{"compound": "Ge2Pd", "space_group": "Cmce", "method": "GGA-PBEsol", "unit cell volume [Å³]": 410.4, "number of atoms in the cell": 24, "volume per atom [Å³]": 17.10}
{"compound": "O6Sb2Te", "space_group": "Ccce", "method": "GGA-PBEsol", "unit cell volume (Z = 4) [Å³]": 482.5}
{"compound": "In3B5N8", "space_group": "C2", "method": "PET-OMat-S (machine-learned potential)", "cell volume V [Å³]": 360.1, "number of atoms in the cell": 32}
{"compound": "Lu2MnNiO6", "space_group": "P2_1/c", "method": "PBE+U", "unit cell volume [Å³]": 214.4, "number of atoms in the cell": 20}